First-principles data

[HSE06 hybrid DFT] HgZn4SeTe4 [Cm], -0.75% biaxial strain in the (001) plane: longest distance from Te to its first shell of neighbours = 2.809 Å, strain normal to the (001) plane = 0.789 %
[r2SCAN meta-GGA] Bi₂O₆Te [Cmce, orthorhombic], uniaxial strain ∥ [010]: +1%: longest distance from Te to its first shell of neighbours = 1.957 Å, mean transverse strain = -0.204 %